| Formula | Symmetry | Case | measured | Functional | Remark | Result |
|---|---|---|---|---|---|---|
| Na4CaBi2 | R-3m | - | - | r2SCAN+rVV10 | - | density 4.41 g/cm³; energy above competing phases 33 meV/atom; cohesive energy 2.30 eV/atom |
| 2H-ZnS | - | +0.75% equibiaxial strain in (0001) | - | Stillinger-Weber (force field) | - | lowest optical phonon at the zone centre (negative if imaginary) 85.94 cm⁻¹ |
| orthorhombic BeIBr | Cmmm, no. 65 | temperature: 300, carriers: holes, doping: 19 | - | phonons at Γ and the response to a field (r2SCAN+rVV10) | - | static permittivity, as AMSET was given it 4.1; polar phonon's effective energy 62 meV |
| YTaO4 | P21/c | (010) surface, 4.9 Å film | bulk YTaO4 (phase not stated): optical gap = 5.0 eV (luminescence excitation spectrum) | HSE06@PBE | - | calculated band gap 6.1 eV |
| tetragonal NiRuNbSi2 | I-4m2, no. 119 | - | - | AM05 | - | density of states within about 0.2 eV of the Fermi level 0.547 states/eV per atom |
| cubic Nb3Ta | Fm-3m, no. 225 | - | - | LAK | doubtful: it includes the strain energy of another functional's geometry | energy of mixing from Nb and Ta in the Im-3m structure 4.449 meV/atom |
| hexagonal BaLiAs | P-6m2, no. 187 | - | - | MS2 | - | formation energy -1.0 eV per atom |
| YPtSb | F-43m | - | - | PET-OMAD-S (machine-learned potential) | - | shear modulus (Hill average) 52.45 GPa; Young's modulus (Hill average) 134.8 GPa; elastic constant C11 169.9 GPa; elastic constant C12 71.99 GPa; elastic constant C44 54.91 GPa; Poisson's ratio (Hill average) 0.285 |